Crystal, Symmetry, Case, Functional, Result
La3Ta0.2Sb0.8O7, "Cmcm, no. 63", random substitutional alloy, HSE06 hybrid DFT, "calculated band gap including spin-orbit coupling 4.82 eV; calculated smallest direct band-gap energy Eg,dir 5.26 eV; calculated Eg bowing factor -0.72 eV; bowing parameter with spin-orbit coupling -0.77 eV"
Hf5Se4, I4/m, -, r2SCAN meta-GGA, calculated band gap including spin-orbit coupling 0.00 eV
Mg0.246Ca0.754O, "Fm-3m, no. 225", random substitutional alloy, HSE06 hybrid DFT, "calculated band gap including spin-orbit coupling 5.67 eV; calculated smallest direct band-gap energy Eg,dir 5.86 eV; calculated Eg bowing factor 5.39 eV"
K4YSb3Te8, "P4332, no. 212", -, HSE06 hybrid DFT, calculated band gap including spin-orbit coupling 1.56 eV